Calculated properties

Calculations on MoPtNi6 [Fmmm] with DFT (r2SCAN) yield a unit cell volume (Z = 4) of 373.4 Å³.
Calculations on C₁₄H₁₆Cu₂N₈S₄ [No. 2] with CHGNet 0.3.0+D3(BJ) (machine-learned potential) yield a unit cell volume (Z = 1) of 436.3 Å³ and a volume per atom of 9.917 Å³.
Calculations on As1 Cu2 P1 Si2 Ti2 [No. 99] with DFT (r2SCAN) yield a unit cell volume of 112.8 Å³ and a number of atoms in the cell of 8.
Calculations on Heusler Rh₂MnGe with MACE-MPA-0 (a learned potential that was trained on PBE), at its own relaxed structure and not DFT's yield a unit cell volume (16 atoms) of 225.4 Å³ and a volume per atom of 14.09 Å³.
Calculations on As3 Bi2 Sb1 [No. 8] with SevenNet-l3i5 (machine-learned potential) yield a unit cell volume of 712.0 Å³ and a number of formula units Z of 4.
With optB88-vdW, we obtain for As2 Cs1 Mg2 Na1 [No. 99] a unit cell volume (6 atoms) of 172.5 Å³.
With DFT (r2SCAN), we obtain for Nb1 O6 Pb2 Sc1 [No. 123] a unit cell volume of 134.4 Å³ and a number of formula units Z of 1.
Calculations on half-Heusler YNiSb with r2SCAN+rVV10 yield a unit cell volume (12 atoms) of 250.8 Å³.
With DFT-LDA, we obtain for gallium orthotantalate (GaTaO₄) [No. 152] a unit cell volume of 304.3 Å³ and a number of formula units Z of 3.
Calculations on B2 Ir2 Rh1 Sc1 [No. 65] with PET-OMat-S (machine-learned potential) yield a unit cell volume of 155.4 Å³ and a number of atoms in the cell of 12.
Calculations on Al2 In1 P2 Sb1 [No. 8] with AM05 yield a unit cell volume of 300.1 Å³ and a number of formula units Z of 2.
Calculations on AsP3 [R3] with DFT-LDA yield a unit cell volume (hexagonal axes) of 225.8 Å³, a number of atoms in the cell of 12 and a volume per atom of 18.81 Å³.